formula & symmetry & system & theory & result \\
\hline
Mn$_2$As(101) & #129 & outermost layer As, subsurface Mn & DFT-r2SCAN & moment within spheres of topmost atoms (Mn) 4.19 μB \\
Ca$_2$V$_3$O$_8$(110) & #12 & outermost layer O, subsurface O and CaV & r2SCAN+U & moment within spheres of topmost atoms (V) 0.65 μB \\
LiMnFeF6 & P321 & (10-10) surface, ending in half a plane of F over half a plane of F and F & r2SCAN+U & moment within spheres of topmost atoms (Mn) 4.10 μB; moment within spheres of topmost atoms (Fe) 3.97 μB \\
Tl$_2$Fe$_3$S$_4$(110) & #72 & outermost layer Fe, subsurface 2 S, Tl and Fe & DFT-r2SCAN & moment within spheres of topmost atoms (Fe) 3.22 μB \\
Cu2Fe2Ge4O13 & P21/m & (010) surface, ending in half a plane of Cu over Fe, 4 O, Ge4O5, 4 O, Fe, 2 Cu and Fe & r2SCAN+U & moment within spheres of topmost atoms (Cu) 0.63 μB; moment within spheres of topmost atoms (Fe) 3.76 μB \\
C1b MnPtSb(110) & - & outermost layer MnPtSb, subsurface MnPtSb & DFT-r2SCAN & moment within spheres of topmost atoms (Mn) 4.22 μB \\
CoNi4 & R-3m & (0001) surface, ending in Ni over Ni and Co & DFT-r2SCAN & moment within spheres of topmost atoms (Ni) 0.85 μB; moment within spheres of topmost atoms (Co) 1.97 μB \\
Ba$_2$CaReO$_6$(100) & #2 & outermost layer a half-occupied layer of Ca, subsurface BaO$_2$ & DFT-r2SCAN & moment within spheres of topmost atoms (Re) 0.35 μB \\
Cu2NiMn3O8 & R-3m & (0001) surface, ending in half a plane of Ni over Cu & DFT-r2SCAN & moment within spheres of topmost atoms (Ni) 1.31 μB; moment within spheres of topmost atoms (Mn) 2.59 μB \\
Gd$_2$NCl$_3$(110) & #60 & outermost layer a half-occupied layer of Cl, subsurface Cl, pattern: 1 of 2 that end so & DFT-r2SCAN & moment within spheres of topmost atoms (Gd) 6.82 μB \\
Cu3Au-type MnNi$_3$(111) & - & outermost layer MnNi$_3$, subsurface MnNi$_3$ & DFT-r2SCAN & moment within spheres of topmost atoms (Mn) 3.81 μB; moment within spheres of topmost atoms (Ni) 0.75 μB \\
beta-ReCl$_4$(010) & #13 & outermost layer Cl, subsurface Cl & r2SCAN+rVV10 & moment within spheres of topmost atoms (Re) 1.26 μB \\
hexagonal Gd$_2$O$_3$(10$\bar{1}$1) & #164 & outermost layer a half-occupied layer of O, subsurface Gd & DFT-r2SCAN & moment within spheres of topmost atoms (Gd) 6.82 μB \\
Mn2Sn3O8 & C2/m & (100) surface, ending in Mn over 2 O & r2SCAN+U & moment within spheres of topmost atoms (Mn) 3.94 μB \\
AgCr2S4 & Fd-3m & (111) surface, ending in half a plane of Cr over Ag & DFT-r2SCAN & moment within spheres of topmost atoms (Cr) 2.79 μB \\